First-principles data

Co$_6$Si$_6$Ti in P6/mmm, no. 191 was studied in r²SCAN, where its absolute value of the nuclear quadrupole coupling constant of cobalt equals 29.1 MHz and its highest Co NQR frequency equals 5.80 MHz.
Within r²SCAN, Zr3Ti3N in Fd-3m is found to have an absolute value of the nuclear quadrupole coupling constant of nitrogen of 0.229 MHz and a highest N NQR frequency of 0.172 MHz.